Simulation summary

At the r²SCAN+rVV10 level, orthorhombic La4 N2 Te3 (Pnma) (at T = 600 K) shows a lattice thermal conductivity along the a axis within a single 100 nm grain of 0.58 W m⁻¹ K⁻¹, a b-axis lattice thermal conductivity of a single 100 nm grain of 1.1 W m⁻¹ K⁻¹ and a κ_L along c in a single 100 nm grain of 0.63 W m⁻¹ K⁻¹. According to r2SCAN meta-GGA, tetragonal Ca1 Pt4 Sc3 (P4/mmm) has a V_zz(Ca) of -0.14 ×10²¹ V/m², a (V_xx − V_yy)/V_zz at the Ca site of 0.00, an absolute value of the nuclear quadrupole coupling constant of calcium of 0.135 MHz and a highest pure quadrupole resonance frequency of calcium of 0.029 MHz.